At the r²SCAN+rVV10 level, La2Yb2Te5 (Pmc21, No. 26) (remark: the magnetic order is undecided) shows a largest atomic moment of 0.06 μB, a magnetisation of 0.00 T, a size of the spin polarisation at Fermi level of 30 % and a lead of parallel spins over the best other order of 0.0 meV per magnetic atom.